Within r2SCAN+rVV10, LaHICl (P6_3mc) (absolute temperature 600 K) is found to have a median speed (heat carriers along the best direction) of 1.7 km/s and a median lifetime (heat carriers along the best direction) of 7.1 ps.
SnZnSbAs (R3m) (absolute temperature 600 K) was studied in r2SCAN+rVV10, where its median speed (heat carriers along the best direction) equals 1.5 km/s and its median lifetime (heat carriers along the best direction) equals 30 ps.
SnTeSe4 (P2/m) (at 300 K) was studied in r2SCAN+rVV10, where its median speed (heat carriers along the best direction) equals 1.7 km/s and its median lifetime (heat carriers along the best direction) equals 12 ps.
BSeF (R3m) (absolute temperature 300 K) was studied in r2SCAN+rVV10, where its median speed (heat carriers along the best direction) equals 3.2 km/s.